First-principles data

GGA-PBEsol gives Th<sub>3</sub>Ge<sub>2</sub> in P4/mbm a unit cell volume (10 atoms) of 255.4 Å³. SevenNet-l3i5 (machine-learned potential) gives In3B3As2Sb4 in P3m1 a unit cell volume (Z = 1) of 273.5 Å³. GGA-PBEsol predicts that BaTi3O6 in P4/mmm has a unit cell volume (10 atoms) of 116.6 Å³ and a volume per atom of 11.66 Å³. r²SCAN gives HfWN<sub>2</sub> in Pnma a unit cell volume (Z = 4) of 174.1 Å³ and a volume per atom of 10.88 Å³. SG4 predicts that ScHfIn in P4/nmm has a unit cell volume (Z = 2) of 137.6 Å³. r²SCAN+U gives Y<sub>2</sub>NiSiO<sub>6</sub> in Pca2<sub>1</sub> a unit cell volume (40 atoms) of 482.4 Å³. HSE predicts that wurtzite-derived Zn<sub>2</sub>PN<sub>3</sub> has a unit cell volume of 251.5 Å³, a number of atoms in the cell of 24 and a volume per atom of 10.48 Å³. GGA-PBEsol gives Sc<sub>3</sub>ZnAl<sub>3</sub>Si<sub>2</sub> in P-62m a unit cell volume (Z = 1) of 151.5 Å³. PET-OMAD-S (machine-learned potential) predicts that TiNb4Ge3 in I4/mcm has a unit cell volume of 514.1 Å³ and a number of atoms in the cell of 32. r²SCAN gives Sc<sub>3</sub>Ni<sub>4</sub>Zn<sub>2</sub> in C2/m a unit cell volume (18 atoms) of 274.7 Å³. rVV10 predicts that alpha-WCl<sub>6</sub> has a unit cell volume (hexagonal axes, 21 atoms) of 528.5 Å³. WC predicts that ordered Ge<sub>0.375</sub>Si<sub>0.625</sub> in Amm2 has a unit cell volume of 337.2 Å³ and a number of atoms in the cell of 16. HSE gives K<sub>2</sub>GaBiO<sub>4</sub> in P2/m a unit cell volume (8 atoms) of 118.9 Å³. r²SCAN predicts that LaRhO3 in Imma has a unit cell volume of 249.4 Å³, a number of formula units Z of 4 and a volume per atom of 12.47 Å³. r²SCAN+D3(BJ)-ATM predicts that SrPdCuZn in R3m has a unit cell volume (hexagonal axes, 12 atoms) of 252.9 Å³ and a volume per atom of 21.07 Å³. PBEsol+D3 predicts that ordered In<sub>0.5</sub>Ga<sub>0.5</sub>Se in C2/c (remark: doubtful: it relaxed to a cell whose proportions differ from the given one's by over 8%) has a unit cell volume (16 atoms) of 380.5 Å³. PET-OMAD-S (machine-learned potential) gives ordered Mg<sub>0.8</sub>Cd<sub>0.2</sub>Ag in P4/mmm a unit cell volume (10 atoms) of 177.2 Å³ and a volume per atom of 17.72 Å³. r²SCAN gives Ag<sub>3</sub>Zn<sub>7</sub>Al in P3m1 a unit cell volume (Z = 1) of 176.0 Å³. SevenNet-0 (machine-learned potential) predicts that Ti3Al in P63/mmc has a unit cell volume of 132.9 Å³ and a number of atoms in the cell of 8. r²SCAN+rVV10 predicts that TiSn<sub>2</sub>O<sub>4</sub> in C2/m has a unit cell volume of 214.3 Å³ and a number of formula units Z of 2. mBEEF gives Y2MnS4 in Fd-3m a unit cell volume of 1381 Å³ and a number of atoms in the cell of 56. HSE gives AgInS2 in R-3m a unit cell volume (hexagonal axes) of 240.7 Å³ and a number of formula units Z of 3. GGA-PBE gives Z-phase NbCrN a unit cell volume of 67.39 Å³ and a number of atoms in the cell of 6. HSE gives TaNi<sub>2</sub> in Cmmm a unit cell volume of 153.9 Å³ and a number of formula units Z of 4. r²SCAN+rVV10 predicts that La<sub>4</sub>ON<sub>2</sub> in R-3m has a unit cell volume (hexagonal axes) of 444.6 Å³, a number of formula units Z of 3 and a volume per atom of 21.17 Å³. HSE predicts that BaCaO2 in P4/mmm, tetragonal has a unit cell volume of 71.81 Å³ and a number of formula units Z of 1. r²SCAN gives La<sub>2</sub>Ir<sub>3</sub>Ge in R-3m a unit cell volume (hexagonal axes) of 344.3 Å³, a number of formula units Z of 3 and a volume per atom of 19.13 Å³. r²SCAN predicts that Pt<sub>2</sub>B in P6<sub>3</sub>/mmc has a unit cell volume of 76.98 Å³ and a number of atoms in the cell of 6. optB86b-vdW gives 2H-VSe<sub>2</sub> a unit cell volume of 120.7 Å³, a number of atoms in the cell of 6 and a volume per atom of 20.11 Å³. r²SCAN gives Sc<sub>6</sub>CuGaC<sub>2</sub> in Fm-3m a unit cell volume (40 atoms) of 714.8 Å³. SevenNet-0 (machine-learned potential) gives bcc Co a unit cell volume of 21.84 Å³ and a number of atoms in the cell of 2. MACE-MPA-0 (machine-learned potential) predicts that Mg3Cd4O7 in R3m has a unit cell volume (hexagonal axes, Z = 3) of 626.3 Å³ and a volume per atom of 14.91 Å³.